SnGeSSe in P21/m by SCAN (remark: doubtful: it includes the strain energy of another functional's geometry) → formation enthalpy -0.3 eV/atom
C22H36MnN6O12 in P-1 by r2SCAN+rVV10 → distance to the convex hull 125 meV/atom, E_coh 4.65 eV/atom, mass per unit volume 1.60 g/cm^3
triclinic Cu2Br13 in P-1 by r2SCAN+rVV10 → distance to the convex hull 71 meV/atom, E_coh 1.93 eV/atom, mass per unit volume 4.22 g/cm^3
monoclinic ZrCdNa2S4 in P2/m by r2SCAN → distance to the convex hull 44 meV/atom, E_coh 4.04 eV/atom, mass per unit volume 3.73 g/cm^3
olivine-type magnesium thioaluminate by r2SCAN → distance to the convex hull 0.0 meV/atom, E_coh 4.36 eV/atom, mass per unit volume 2.55 g/cm^3
InGaAs2(001) [zincblende (100)] grown on NdSe2(100) by r2SCAN+rVV10 → work of separation W_sep 0.93 J m-2, d_min (film–substrate) 2.74 Å, dipole potential step across the interface 0.07 eV
orthorhombic GaTi3O in Cmcm by r2SCAN → cell volume per atom 13 Å³ per atom
trigonal RhBaSbO6 in P312 by optPBE-vdW → formation enthalpy -1.7 eV/atom
orthorhombic Rh2LaB2 in Fddd by r2SCAN → formation enthalpy -0.8 eV/atom
orthorhombic ZnCa2Sb2 in Pnma by r2SCAN+rVV10 → cell volume per atom 28 Å³ per atom
Eu2FeH6 in Fm-3m by r2SCAN+U (remark: without LO-TO splitting) → highest phonon wavenumber at q = 0 (without LO–TO splitting) 1561 cm⁻¹
Sc5ZrZn6 in Cmmm by r2SCAN → B0 86 GPa
tetragonal W3Hf2Ta in P4/mmm by PBEsol → second-order elastic constant C33 281.9 GPa, second-order elastic constant C44 74.56 GPa, ν_VRH 0.356, aggregate compressional wave velocity VP 4.121 km s⁻¹, polycrystalline transverse sound velocity 1.950 km s⁻¹, Debye temperature from elastic constants 251.9 K
2H-TaLiSe2 by r2SCAN+rVV10 → magnetization M 0.0 Bohr magnetons per atom
Mg2ZnAs2 in P3m1 by HSEsol → calculated energy gap 1.0 eV
monoclinic PdCuTlCl5 in C2/c by r2SCAN+U+rVV10 → Tl 6s PDOS at EF (states/eV/Tl atom) 0.003, Tl 6p PDOS at EF (states/eV/Tl atom) 0.012, Cu 3d PDOS at EF (states/eV/Cu atom) 0.069, Pd 4d PDOS at EF (states/eV/Pd atom) 0.60, Cl 3p PDOS at EF (states/eV/Cl atom) 0.14
NbIrSe4 in Cm by r2SCAN+rVV10 → stiffness matrix element C46 -14.7 GPa
tetragonal VTlK2Se4 in I-42m, at 0.5 gigapascals by r2SCAN → lowest zone-center optical phonon frequency (negative if imaginary) 42.64 cm⁻¹, average ε∞ 5.961, orientationally averaged refractive index in the long-wavelength limit 2.442
monoclinic SnZn2Sb3 in Cc by HSE06 → calculated energy gap 0.0 eV
cubic carbon diselenide in Pa-3, at 2 gigapascals by r2SCAN+rVV10 → harmonic average of the effective mass of holes over crystal directions 0.849 m_e
rhombohedral CuDyO2 in R-3m by HSE06 → cell volume per atom 15 Å³ per atom
Ca2Pt4Zn3 in Cmce, (150) surface by r2SCAN → γ_surf 1.2 J m-2
FeSi-type AlPt by HSE06+SOC → thermoelectric power of the undoped crystal at 300 K with density-of-states scattering -32 μV K⁻¹, thermoelectric power of the undoped crystal at 600 K with density-of-states scattering -38 μV K⁻¹, thermoelectric power of the undoped crystal at 900 K with density-of-states scattering -43 μV K⁻¹
tetragonal Al2RhRu2Mo in P4mm by PET-OMat-S (machine-learned potential) → cell volume per atom 14 Å³ per atom
tetragonal Au2CeSi2 in I4/mmm by r2SCAN → cerium 5d occupation number per atom 2.3, DOS-weighted average of E − EF over occupied Ce 5d states -3.02 eV, cerium 4f occupation number per atom 1.2, DOS-weighted average of E − EF over occupied Ce 4f states -0.37 eV, gold 5d occupation number per atom 9.6, DOS-weighted average of E − EF over occupied Au 5d states -5.63 eV
RbCuF3 in I4/mcm by r2SCAN → formation enthalpy -2.4 eV/atom
orthorhombic MoCaO3 by r2SCAN+U → maximum altermagnetic splitting ΔE_max 0.10 eV, average altermagnetic spin splitting 0.014 eV, E(lowest non-altermagnetic order) − E(lowest altermagnetic order) 1.7 meV per magnetic atom
hexagonal scandium monotelluride in P63/mmc by r2SCAN → average linear TEC at T = 100 K 9.8 ppm/°C, average linear TEC at T = 200 K 13.2 ppm/°C, average linear TEC at T = 300 K 14.1 ppm/°C, average linear TEC at T = 400 K 14.4 ppm/°C, average linear TEC at T = 500 K 14.7 ppm/°C, average linear TEC at T = 700 K 15.0 ppm/°C
tetragonal IrLaSiN in P4/nmm by r2SCAN → mean atoms-in-molecules (AIM) basin volume for La 20.3 Å3, mean atoms-in-molecules (AIM) basin volume for Ir 21.9 Å3, mean atoms-in-molecules (AIM) basin volume for Si 7.0 Å3, mean atoms-in-molecules (AIM) basin volume for N 17.1 Å3
monoclinic ordered AgAlTe1.5Se0.5 in C2, Se monovacancy by r2SCAN+rVV10 with HSE06 band edges → ZPL position for hole capture by a center of charge -1 1.47 eV, Franck–Condon shift for hole capture at charge -1 0.20 eV, average vibrational quantum for hole capture by a center of charge -1 20 meV, lower limit on the Huang–Rhys factor for hole capture by a center of charge -1 10.1, classical barrier height Eb for nonradiative h⁺ capture at q = -1 2.04 eV, peak emission energy Eem for hole capture at charge -1 (if radiative) 1.28 eV
trigonal SnB2O3F2 in P31m, at T = 300 K by r2SCAN+rVV10 → ω at 50% κph accumulation 60 cm⁻¹, ω at 90% κph accumulation 530 cm⁻¹
trigonal Fe2AgCsI8 in P-3 by r2SCAN+U+rVV10 → Fe-site μ_spin magnitude (incl. SOC) 3.78 Bohr magnetons